{"compound": "Eu₂Ir₃Pt", "space_group": "R3̄m, rhombohedral", "method": "GGA-PBEsol", "unit-cell volume (hexagonal axes) [Å³]": 325.7, "number of atoms in the cell": 18}
{"compound": "Al₃PAs₂", "space_group": "Imm2, orthorhombic", "method": "BLYP+D3(BJ)", "unit-cell volume (Z = 2) [Å³]": 265.1}
{"compound": "Zr₅Cu₃", "space_group": "P4/mmm, tetragonal", "method": "BEEF-vdW", "unit-cell volume [Å³]": 153.4, "number of atoms in the cell": 8}
{"compound": "4H-Si", "method": "PET-OMAD-S (machine-learned potential)", "unit-cell volume (8 atoms) [Å³]": 160.3}
{"compound": "AgCu₃O₂", "space_group": "R3̄m, rhombohedral", "method": "PBE+U+D3(BJ)", "unit-cell volume (hexagonal axes) [Å³]": 255.5, "number of formula units Z": 3, "volume per atom [Å³]": 14.19}
{"compound": "Ba₂Mg₂SiGe", "space_group": "Pmc2₁, orthorhombic", "method": "r²SCAN", "unit-cell volume [Å³]": 336.8, "number of formula units Z": 2}
{"compound": "Cu₂InAlSe₃S", "space_group": "P1, triclinic", "method": "r²SCAN", "unit-cell volume [Å³]": 177.1, "number of atoms in the cell": 8, "volume per atom [Å³]": 22.14}
{"compound": "Na₄Pd₂P₄H", "space_group": "P4/mnc, tetragonal", "method": "r2SCAN+rVV10", "unit-cell volume (22 atoms) [Å³]": 351.8, "volume per atom [Å³]": 15.99}
{"compound": "O3-NaVO₂", "method": "GGA-PBEsol", "remark": "not the ground state", "unit-cell volume (hexagonal axes) [Å³]": 122.4, "number of formula units Z": 3}
{"compound": "Ti6In2O", "space_group": "P-3m1", "method": "HSE", "unit-cell volume [Å³]": 143.7, "number of atoms in the cell": 9}
{"compound": "TiGe3N5", "space_group": "Pnma", "method": "r2SCAN+rVV10", "unit-cell volume [Å³]": 1041, "number of atoms in the cell": 72}
{"compound": "Li2GeVO5", "space_group": "P4/nmm", "method": "r2SCAN+U", "unit-cell volume (Z = 2) [Å³]": 191.0}
{"compound": "Ga₃AlSb₄", "space_group": "P3m1, trigonal", "method": "PBE+D3(BJ)", "unit-cell volume [Å³]": 230.7, "number of formula units Z": 1}
{"compound": "HfGeSe", "space_group": "P4/nmm, tetragonal", "method": "HSE", "unit-cell volume (Z = 2) [Å³]": 112.4}
{"compound": "15R-ZnS", "method": "r²SCAN", "unit-cell volume (hexagonal axes, Z = 15) [Å³]": 587.4, "volume per atom [Å³]": 19.58}
{"compound": "CuZr₂N₂S₂", "space_group": "P2/m, monoclinic", "method": "r²SCAN", "unit-cell volume [Å³]": 217.0, "number of formula units Z": 2}
{"compound": "Ga3AlO6", "space_group": "Cm", "method": "GFN1-xTB (tight binding)", "unit-cell volume [Å³]": 222.2, "number of atoms in the cell": 20, "volume per atom [Å³]": 11.11}
{"compound": "AgIn₂AlF₆", "space_group": "Fm3̄m, cubic", "method": "GGA-PBEsol", "unit-cell volume [Å³]": 601.4, "number of formula units Z": 4}
{"compound": "TiHfCN", "space_group": "P4/mmm", "method": "PET-OMAD-S (machine-learned potential)", "unit-cell volume (4 atoms) [Å³]": 43.38}
{"compound": "AlB₄O₆N", "space_group": "P6₃mc, hexagonal", "method": "r²SCAN", "unit-cell volume (Z = 2) [Å³]": 180.7}
{"compound": "ordered Hf₀.₅Ti₀.₅O₂", "space_group": "C2/m, monoclinic", "method": "r²SCAN", "unit-cell volume [Å³]": 315.0, "number of atoms in the cell": 24}
{"compound": "CaRhNiSi₂", "space_group": "I4̄m2, tetragonal", "method": "GGA-PBEsol", "unit-cell volume (Z = 2) [Å³]": 155.7}
{"compound": "Ir₃Co₄Ru", "space_group": "Cm, monoclinic", "method": "GGA-PBEsol", "unit-cell volume (Z = 2) [Å³]": 193.0, "volume per atom [Å³]": 12.07}
{"compound": "B19 TiPd", "space_group": "Pmma, orthorhombic", "method": "r²SCAN", "unit-cell volume [Å³]": 61.76, "number of atoms in the cell": 4}